Computed values

Q: What does r2SCAN give for VMo2 (space group C2/m)?
A: The computed VBM–CBM gap is 0.00 eV.

Task: estimate the r2SCAN result for the (01-15) facet of AuScO2 (space group R-3m) (top layer half a plane of Au, then O, from the bulk band edges).
Answer: surface electron affinity (EA) 2.59 eV

Task: estimate the r2SCAN result for Pd6Cu5Al (space group Cmmm).
Answer: ε″ (interband, 3 eV) 9.4 and ε″ (interband, 5 eV) 5.0

Q: What does PBEsol give for FeCoNiPt (space group Pmm2) (superlattice, 1/1 stacking)?
A: The ΔHf is -0.13 eV atom⁻¹.

Task: estimate the r²SCAN+rVV10 and r²SCAN result for Cu2MoS4 (space group P-42m).
Answer: effective LO phonon energy ħω_LO 45 meV

Q: What does LDA give for a neutral N vacancy defect (site 3 of 3) in Sc5AlN6 (space group P-3m1) (relative to the pure elements, supercell of 48 atoms) (remark: doubtful: it includes the strain energy of another functional's geometry)?
A: The E_form is 4.02 eV.

Q: What does r2SCAN give for YScB4 (space group P6/mmm)?
A: The avg. Bader vol. (Y) is 13.3 Å^3, the avg. Bader vol. (Sc) is 9.4 Å^3 and the avg. Bader vol. (B) is 10.9 Å^3.

Task: estimate the r2SCAN result for SrMgAl2 (space group Cmcm).
Answer: NN Al–Al separation 2.66 Å, minimum Mg–Al interatomic distance 3.02 Å and minimum Sr–Mg interatomic distance 3.34 Å

Q: What does r²SCAN+rVV10 give for CsLaS2 (space group R-3m)?
A: The magnitude of CQ(La) is 32.9 MHz, the position of the highest-frequency peak in the lanthanum NQR spectrum is 7.04 MHz, the Vzz(S) is 0.26 ×10²¹ V/m², the electric field gradient asymmetry η at the sulfur nucleus is 0.00, the magnitude of CQ(S) is 0.432 MHz and the position of the highest-frequency peak in the sulfur NQR spectrum is 0.216 MHz.

Task: estimate the r2SCAN result for Ag5Au4Al2 (space group P2/m).
Answer: ΔHf -0.15 eV atom⁻¹

Task: estimate the r²SCAN+rVV10 result for amorphous Ge5Te81Se14 (remark: a learned potential made the glass).
Answer: density 5.54 g/cm3

Q: What does r²SCAN + spin-orbit coupling give for n-type carriers in TmMoO4Cl (space group C2/m)?
A: The Seebeck coefficient at 600 K and a carrier concentration of 1e+18 cm⁻³ is -636 μV K⁻¹, the Seebeck coefficient at 600 K and a carrier concentration of 1e+19 cm⁻³ is -439 μV K⁻¹, the Seebeck coefficient at 600 K and a carrier concentration of 1e+20 cm⁻³ is -245 μV K⁻¹ and the Seebeck coefficient at 600 K and a carrier concentration of 1e+21 cm⁻³ is -84 μV K⁻¹.

Q: What does optPBE-vdW give for a (100) surface slab of Ca2CuFeO3S (≈8 Å thick, Fe → Al substitution at the outermost Fe sites)?
A: The workfunction is 3.97 eV.

Q: What does r2SCAN give for Sr7Pb2Be6Ti8O31 (space group P2)?
A: The rigidity modulus is 86 GPa and the Young's modulus (Y) is 218 GPa.

Q: What does r2SCAN give for LiPdF6 (space group R-3)?
A: The g(EF) is 0.63 per eV per atom.

Task: estimate the r2SCAN result for CrNiPt2 (space group I4/mmm).
Answer: chromium 3d density of states at the Fermi energy per eV per chromium atom 0.95, nickel 3d density of states at the Fermi energy per eV per nickel atom 1.32 and platinum 5d density of states at the Fermi energy per eV per platinum atom 0.56

Q: What does r²SCAN+rVV10 shifted to the HSE06 gap give for RbCeHgSe3 (space group Cmcm)?
A: The refractive index extrapolated to infinite wavelength is 2.25, the high-frequency relative permittivity is 5.07, the optical constant n at 589 nm is 2.35, the Δn(λ → ∞) is 0.132, the optical anisotropy Δn (589 nm) is 0.153 and the absorption threshold for vertical transitions at α = 1 μm⁻¹ is 2.91 eV.

Task: estimate the HSE06 + spin-orbit coupling result for the interface of GaAs0.375P0.625 with GaAs (substrate: GaAs(001)).
Answer: conduction band offset ΔEc (positive if lower in GaAs0.375P0.625) -0.216 eV, valence band offset ΔEv (positive if lower in GaAs) -0.161 eV, computed bandgap of GaAs0.375P0.625 1.682 eV and computed bandgap of GaAs 1.304 eV

Q: What does HSE06 give for a Ga-on-Ag antisite defect in tetragonal silver gallium disulfide (remark: further charges may be stable)?
A: The trap level Et − Ev (2+/0) is 1.44 eV and the trap depth Ec − Et (2+/0) is 0.81 eV.

Q: What does r2SCAN give for Hf4Co2In3Ga2 (space group P2/m)?
A: The ΔHf is -0.39 eV atom⁻¹.

Q: What does r2SCAN give for Sn3Ge (space group P-4m2)?
A: The thermal expansion coefficient along the a axis at 300 K is 6.9 10⁻⁶/K, the linear thermal expansion coefficient αb at 300 K is 6.9 10⁻⁶/K and the coefficient of thermal expansion (CTE) in the c direction at 300 K is 6.4 10⁻⁶/K.

Task: estimate the r2SCAN result for FeCoAlSi (space group F-43m).
Answer: ε″ (interband, 3 eV) 11 and ε″ (interband, 5 eV) 6.6

Task: estimate the HSE06 result for LaAc3O3(O2)3 (space group C2/m) (NSP calculation).
Answer: cell volume per atom 15.8 Å³/atom

Q: What does SCAN give for MgSn3Se3Te (space group Pmm2)?
A: The ΔHf is -0.51 eV atom⁻¹.